According to rSCAN, cubic Na3LiCl4 in Pm-3m, #221 (remark: doubtful: it includes the strain energy of another functional's geometry) has an alloy formation enthalpy from the Fm-3m parent compounds LiCl and NaCl of 23.96 meV per atom.